Simulation summary

1. NdScGe in I4/mmm, #139: r²SCAN permittivity at 633 nm (ε1) 4.5, permittivity at 633 nm (ε2) 20
2. In2Ga6Al in Cmmm: r²SCAN permittivity at 633 nm (ε1) -41, permittivity at 633 nm (ε2) 30
3. Y6Zn2Bi in Immm, #71: r²SCAN permittivity at 633 nm (ε1) -1.8, permittivity at 633 nm (ε2) 15
4. Ta11Ru in Immm, #71: r²SCAN permittivity at 633 nm (ε1) -3.0, permittivity at 633 nm (ε2) 18
5. Fe2IrPd in P4/mmm, #123: r²SCAN permittivity at 633 nm (ε1) 8.1, permittivity at 633 nm (ε2) 35
6. Ni3Bi2Se2 in R-3m, #166: r²SCAN permittivity at 633 nm (ε1) 0.76, permittivity at 633 nm (ε2) 26
7. YCo6Sn6 in P6/mmm, #191: r²SCAN permittivity at 633 nm (ε1) 9.7, permittivity at 633 nm (ε2) 20
8. LaAuGa in C2/m, #12: r²SCAN permittivity at 633 nm (ε1) -1.4, permittivity at 633 nm (ε2) 18
9. ordered Hf0.5Ti0.5SiAs in P4mm, #99: r²SCAN permittivity at 633 nm (ε1) 11, permittivity at 633 nm (ε2) 16
10. Ta3W in Cmcm: r²SCAN permittivity at 633 nm (ε1) -0.54, permittivity at 633 nm (ε2) 13
11. Nb2ZnIn in P4/mmm, #123: r²SCAN permittivity at 633 nm (ε1) 2.5, permittivity at 633 nm (ε2) 19
12. MnCoSb in P4/nmm, #129: r²SCAN permittivity at 633 nm (ε1) 2.7, permittivity at 633 nm (ε2) 15
13. ScNiRuZn in F-43m: r²SCAN permittivity at 633 nm (ε1) -2.1, permittivity at 633 nm (ε2) 20
14. rhombohedral CaC6: r²SCAN permittivity at 633 nm (ε1) -7.8, permittivity at 633 nm (ε2) 2.4
15. CuSc2SeS3 in R-3m, #166: r²SCAN permittivity at 633 nm (ε1) 4.8, permittivity at 633 nm (ε2) 1.2
16. ordered YTe0.5Se0.375S0.125 in R-3m, #166: r²SCAN+rVV10 permittivity at 633 nm (ε1) -3.1, permittivity at 633 nm (ε2) 9.9
17. YZrNi4 in F-43m, #216: r²SCAN permittivity at 633 nm (ε1) -15, permittivity at 633 nm (ε2) 29
18. La12Ru3In2 in I4/mmm: r²SCAN permittivity at 633 nm (ε1) -6.4, permittivity at 633 nm (ε2) 24
19. SrCaF5 in P4/mmm, #123: r²SCAN permittivity at 633 nm (ε1) -0.24, permittivity at 633 nm (ε2) 1.5
20. Ba3Rh4In4 in I-43m, #217: r²SCAN permittivity at 633 nm (ε1) -2.1, permittivity at 633 nm (ε2) 11
21. Ca2ScZrAs4 in P2/m: r²SCAN permittivity at 633 nm (ε1) 4.0, permittivity at 633 nm (ε2) 11
22. Ba2In2Ga in C2/m, #12: r²SCAN permittivity at 633 nm (ε1) 0.29, permittivity at 633 nm (ε2) 13
23. LaZrTiIr2 in I-4m2, #119: r²SCAN permittivity at 633 nm (ε1) -3.2, permittivity at 633 nm (ε2) 20
24. Sc4MgIr2Ga in R-3m, #166: r²SCAN permittivity at 633 nm (ε1) 1.0, permittivity at 633 nm (ε2) 12